DFT results

Sc$_4$IrCoPd$_2$ in No. 166 by PBEsol => unit-cell volume (hexagonal axes) 393.1 Å³, number of formula units Z 3
Ag$_2$CuSn in No. 11 by MACE-MPA-0 (machine-learned potential) => volume of the conventional unit cell (8 atoms) 142.6 Å³